Simulation summary

TaSnTiSe6 in P3m1
functional: HSE06+D3(BJ)
volume of the conventional unit cell: 195.7 Å³
number of formula units Z: 1

Ge6SSe3Te2 in Pm
functional: PBEsol
volume of the conventional unit cell (12 atoms): 274.1 Å³

Cs2Rb2Se3S3 in Cm
functional: PET-MAD-S 1.6 (machine-learned potential)
conventional cell volume: 690.9 Å³
number of formula units Z: 2

TaMnN2 in Cmcm
functional: r2SCAN
unit cell volume (Z = 4): 164.2 Å³